formula; symmetry; theory; result
Ca3Mg2Cu2As4; P-3m1; r²SCAN; "lattice vibrational entropy at 50 K 31 J/(mol K); lattice vibrational entropy at 100 K 116 J/(mol K); lattice vibrational entropy at 200 K 261 J/(mol K); lattice vibrational entropy at 298 K 361 J/(mol K); lattice vibrational entropy at 600 K 546 J/(mol K); lattice vibrational entropy at 1000 K 684 J/(mol K)"
tetragonal ordered LiAlSi0.5Ge0.5; P-4m2, no. 115; PBEsol; "linear CTE α_avg (300 K) 12.31 10⁻⁶/K; thermodynamic Grüneisen parameter γth at 300 K 1.145; constant-pressure heat capacity (Cp) at 300 K 65.10 J/(mol K); entropy at 298.15 K 67.11 J/(mol K)"
monoclinic Pu2YNaS4; P2/m, no. 10; r²SCAN; "energy above hull (E_hull) 46 meV per atom; atomization energy per atom 5.06 eV per atom; total DOS at the Fermi energy 0.33 per eV per atom; bare Sommerfeld coefficient 6.24 mJ/(mol K²); ρ 6.76 g/cm^3; formation energy with SOC -2.086 eV per atom"
orthorhombic Ti2ZrGe; Cmcm, no. 63; PBEsol+DMFT at 600 K with a fixed double counting; "share of the density of states projected onto magnetic ions at the poorer gap edge in dynamical mean-field theory (0 if there is no gap or a wide band sets it) 0.00 %; electronic heat capacity coefficient by DMFT 9.48 mJ/(mol K²)"
hexagonal Ti2Si3; P63/mmc, no. 194; PBEsol+DMFT; electronic heat capacity coefficient 6.625 mJ/(mol K²)
BaIrAl2; R3m; r²SCAN; "energy above hull (E_hull) 54 meV per atom; atomization energy per atom 4.72 eV per atom; total DOS at the Fermi energy 0.42 per eV per atom; bare Sommerfeld coefficient 3.96 mJ/(mol K²); ρ 6.36 g/cm^3; formation energy with SOC -0.624 eV per atom"
cubic CuCrNb2; Fm-3m, no. 225; PBEsol; "min. optical phonon freq. at Γ (imag. as negative) 176.3 cm⁻¹; linear CTE α_avg (300 K) 7.556 10⁻⁶/K; thermodynamic Grüneisen parameter γth at 300 K 1.683; constant-pressure heat capacity (Cp) at 300 K 97.36 J/(mol K); entropy at 298.15 K 133.48 J/(mol K)"
orthorhombic NiPtW2; Pmm2, no. 25; PBEsol+DMFT; electronic heat capacity coefficient 6.948 mJ/(mol K²)